Computed values

When TiP2S6 (Fdd2) (at 600 K) is calculated with r2SCAN, the intragrain lattice thermal conductivity along a for a grain size of 100 nm is 0.61 W/m-K, the lattice contribution to the thermal conductivity along b within one grain of size 100 nm is 1.3 W/m-K and the lattice thermal conductivity along the c axis within a single 100 nm grain is 1.4 W/m-K.
We ran r2SCAN+rVV10 on orthorhombic Rb2PdTe2 (#71) (T = 300 K) and found that its intragrain lattice thermal conductivity along a for a grain size of 100 nm is 2.1 W/m-K, its lattice contribution to the thermal conductivity along b within one grain of size 100 nm is 0.88 W/m-K and its lattice thermal conductivity along the c axis within a single 100 nm grain is 0.83 W/m-K.
When orthorhombic BaTe2O6 (#63) (T = 600 K) is calculated with r2SCAN, the intragrain lattice thermal conductivity along a for a grain size of 100 nm is 1.6 W/m-K, the lattice contribution to the thermal conductivity along b within one grain of size 100 nm is 0.46 W/m-K and the lattice thermal conductivity along the c axis within a single 100 nm grain is 1.4 W/m-K.
We ran r2SCAN on tetragonal Zr2RuPtBi2 (#122) (T = 300 K) and found that its intragrain lattice thermal conductivity along a for a grain size of 100 nm is 4.5 W/m-K, its lattice contribution to the thermal conductivity along b within one grain of size 100 nm is 4.5 W/m-K and its lattice thermal conductivity along the c axis within a single 100 nm grain is 4.1 W/m-K.
When Ba3TiSn2O9 (P-3m1) (at 600 K) is calculated with r2SCAN, the intragrain lattice thermal conductivity along a for a grain size of 100 nm is 2.8 W/m-K, the lattice contribution to the thermal conductivity along b within one grain of size 100 nm is 2.8 W/m-K and the lattice thermal conductivity along the c axis within a single 100 nm grain is 2.8 W/m-K.
When fergusonite TbNbO4 (T = 600 K) is calculated with r2SCAN, the intragrain lattice thermal conductivity along a for a grain size of 100 nm is 2.4 W/m-K, the lattice contribution to the thermal conductivity along b within one grain of size 100 nm is 2.0 W/m-K and the lattice thermal conductivity along the c axis within a single 100 nm grain is 2.5 W/m-K.
When Sr2MnN3 (P-1) (at 300 K) is calculated with r2SCAN, the intragrain lattice thermal conductivity along a for a grain size of 100 nm is 1.9 W/m-K, the lattice contribution to the thermal conductivity along b within one grain of size 100 nm is 2.7 W/m-K and the lattice thermal conductivity along the c axis within a single 100 nm grain is 2.9 W/m-K.
We ran r2SCAN on monoclinic KNdW2O8 (#12) (T = 600 K) and found that its intragrain lattice thermal conductivity along a for a grain size of 100 nm is 1.5 W/m-K, its lattice contribution to the thermal conductivity along b within one grain of size 100 nm is 1.3 W/m-K and its lattice thermal conductivity along the c axis within a single 100 nm grain is 1.5 W/m-K.
We ran r2SCAN on monoclinic GeIrS (#14) (T = 600 K) and found that its intragrain lattice thermal conductivity along a for a grain size of 100 nm is 5.2 W/m-K, its lattice contribution to the thermal conductivity along b within one grain of size 100 nm is 7.1 W/m-K and its lattice thermal conductivity along the c axis within a single 100 nm grain is 6.2 W/m-K.
When monoclinic BaCaP4O12 (#14) (T = 300 K) is calculated with r2SCAN, the lattice contribution to the thermal conductivity along b within one grain of size 100 nm is 0.65 W/m-K.
When monoclinic BaZr2O5 (#12) (T = 300 K) is calculated with r2SCAN, the intragrain lattice thermal conductivity along a for a grain size of 100 nm is 1.1 W/m-K, the lattice contribution to the thermal conductivity along b within one grain of size 100 nm is 2.4 W/m-K and the lattice thermal conductivity along the c axis within a single 100 nm grain is 1.4 W/m-K.
We ran r2SCAN on hexagonal SrAgP (#194) (T = 600 K) and found that its intragrain lattice thermal conductivity along a for a grain size of 100 nm is 1.6 W/m-K, its lattice contribution to the thermal conductivity along b within one grain of size 100 nm is 1.6 W/m-K and its lattice thermal conductivity along the c axis within a single 100 nm grain is 1.3 W/m-K.
When orthorhombic Mg3HgO4 (#31) (T = 300 K) is calculated with r2SCAN, the intragrain lattice thermal conductivity along a for a grain size of 100 nm is 6.3 W/m-K, the lattice contribution to the thermal conductivity along b within one grain of size 100 nm is 4.7 W/m-K and the lattice thermal conductivity along the c axis within a single 100 nm grain is 8.1 W/m-K.
We ran r2SCAN+rVV10 on Ca3TeSe2 (P-3m1) (at 600 K) and found that its intragrain lattice thermal conductivity along a for a grain size of 100 nm is 2.6 W/m-K, its lattice contribution to the thermal conductivity along b within one grain of size 100 nm is 2.6 W/m-K and its lattice thermal conductivity along the c axis within a single 100 nm grain is 2.4 W/m-K.
We ran r2SCAN+rVV10 on rhombohedral CdSe (#160) (T = 300 K) and found that its intragrain lattice thermal conductivity along a for a grain size of 100 nm is 2.9 W/m-K, its lattice contribution to the thermal conductivity along b within one grain of size 100 nm is 2.9 W/m-K and its lattice thermal conductivity along the c axis within a single 100 nm grain is 2.7 W/m-K.
We ran r2SCAN+U on Y2CoPdO6 (P21/c) (at 600 K) and found that its intragrain lattice thermal conductivity along a for a grain size of 100 nm is 2.3 W/m-K, its lattice contribution to the thermal conductivity along b within one grain of size 100 nm is 2.7 W/m-K and its lattice thermal conductivity along the c axis within a single 100 nm grain is 2.3 W/m-K.
We ran r2SCAN on orthorhombic NdPS (#62) (T = 600 K) and found that its intragrain lattice thermal conductivity along a for a grain size of 100 nm is 2.4 W/m-K, its lattice contribution to the thermal conductivity along b within one grain of size 100 nm is 3.2 W/m-K and its lattice thermal conductivity along the c axis within a single 100 nm grain is 1.2 W/m-K.
We ran r2SCAN on tetragonal La4Si2O7S3 (#141) (T = 300 K) and found that its intragrain lattice thermal conductivity along a for a grain size of 100 nm is 1.5 W/m-K, its lattice contribution to the thermal conductivity along b within one grain of size 100 nm is 1.5 W/m-K and its lattice thermal conductivity along the c axis within a single 100 nm grain is 1.1 W/m-K.